{"formula": "monoclinic InN₆Sc₄Y", "sg": "No. 6", "xc": "DFT (r2SCAN)", "mean electron mass [electron masses]": 0.31}
{"formula": "YScCTe", "sg": "P63mc", "xc": "DFT (r2SCAN)", "field gradient Vzz (Y) [×10²¹ V/m²]": 2.08, "field gradient's asymmetry (Y)": 0.00, "field gradient Vzz (Sc) [×10²¹ V/m²]": 0.49, "field gradient's asymmetry (Sc)": 0.00, "quadrupole coupling size (Sc) [MHz]": 2.61, "highest NQR line (Sc) [MHz]": 0.559}
{"formula": "orthorhombic BaCuLaSe₃", "sg": "No. 63", "case": "hole carriers", "xc": "HSE06 + spin-orbit coupling", "highest power factor over relaxation time (300 K) [×10¹⁰ W/(m K² s)]": 6.4, "highest power factor over relaxation time (600 K) [×10¹⁰ W/(m K² s)]": 15, "highest power factor over relaxation time (900 K) [×10¹⁰ W/(m K² s)]": 24}
{"formula": "monoclinic C₃Cd₂", "sg": "No. 12", "case": "in the unit cell of Mg₂C₃", "xc": "hybrid DFT (HSE06)", "lowest optical phonon at the zone centre (negative if imaginary) [cm⁻¹]": 102.4}